{"formula": "Ag2MgGaTe4", "sg": "I-4, No. 82", "xc": "r2SCAN+rVV10", "density of states at the Fermi energy [per eV per atom]": 0.70}
{"formula": "MnCo3C", "sg": "Pm-3m, No. 221", "xc": "r2SCAN", "density of states at the Fermi energy [per eV per atom]": 0.46}
{"formula": "Cu4Zn3", "sg": "R-3, No. 148", "xc": "r2SCAN", "density of states at the Fermi energy [per eV per atom]": 0.25}
{"formula": "Ni4ZnGa", "sg": "C2/m, No. 12", "xc": "r2SCAN", "density of states at the Fermi energy [per eV per atom]": 0.65}
{"formula": "LaRuP", "sg": "P213, No. 198", "xc": "r2SCAN", "density of states at the Fermi energy [per eV per atom]": 0.39}
{"formula": "Sr8IrAu2", "sg": "C2/m, No. 12", "xc": "r2SCAN+rVV10", "density of states at the Fermi energy [per eV per atom]": 0.69}
{"formula": "NiPt2Au", "sg": "P4mm, No. 99", "xc": "r2SCAN", "density of states at the Fermi energy [per eV per atom]": 0.76}
{"formula": "Zr3Cu4Si4", "sg": "Immm, No. 71", "xc": "r2SCAN", "density of states at the Fermi energy [per eV per atom]": 0.30}
{"formula": "ErPdCu4", "sg": "F-43m", "xc": "r2SCAN", "density of states at the Fermi energy [per eV per atom]": 0.62}
{"formula": "YPdZn", "sg": "P-62m", "xc": "r2SCAN", "density of states at the Fermi energy [per eV per atom]": 0.73}
{"formula": "hexavanadium tridecaoxide", "sg": "C2/m, No. 12", "xc": "r2SCAN+U", "density of states at the Fermi energy [per eV per atom]": 0.099}
{"formula": "CaPd6Sn6", "sg": "Immm", "xc": "r2SCAN", "density of states at the Fermi energy [per eV per atom]": 0.43}
{"formula": "CaMgTl2", "sg": "Fm-3m, No. 225", "xc": "r2SCAN", "density of states at the Fermi energy [per eV per atom]": 0.22}
{"formula": "YHf3", "sg": "P63/mmc, No. 194", "xc": "r2SCAN", "density of states at the Fermi energy [per eV per atom]": 0.73}
{"formula": "Ni15RhZn4", "sg": "P4/mmm, No. 123", "xc": "r2SCAN", "density of states at the Fermi energy [per eV per atom]": 0.69}
{"formula": "Sr2AlSnTe5", "sg": "Cmc21, No. 36", "xc": "r2SCAN+rVV10", "density of states at the Fermi energy [per eV per atom]": 0.29}
{"formula": "Ca12Bi4N3Se", "sg": "Im-3m, No. 229", "xc": "r2SCAN+rVV10", "density of states at the Fermi energy [per eV per atom]": 0.16}
{"formula": "LaPtAu", "sg": "C2/m, No. 12", "xc": "r2SCAN", "density of states at the Fermi energy [per eV per atom]": 0.53}
{"formula": "AgIn12Ga6", "sg": "R-3, No. 148", "xc": "r2SCAN", "density of states at the Fermi energy [per eV per atom]": 0.39}
{"formula": "Zr3Rh2Au", "sg": "P4/mmm, No. 123", "xc": "r2SCAN", "density of states at the Fermi energy [per eV per atom]": 0.90}
{"formula": "Hf3Zr4Ti", "sg": "Pmm2, No. 25", "xc": "r2SCAN", "density of states at the Fermi energy [per eV per atom]": 1.08}
{"formula": "LaCo5Ga7", "sg": "Imm2, No. 44", "xc": "r2SCAN", "density of states at the Fermi energy [per eV per atom]": 0.39}
{"formula": "ScCrAl5", "sg": "P4/mmm, No. 123", "xc": "r2SCAN", "density of states at the Fermi energy [per eV per atom]": 0.37}
{"formula": "Ag2AuZn", "sg": "I4/mmm", "xc": "r2SCAN", "density of states at the Fermi energy [per eV per atom]": 0.28}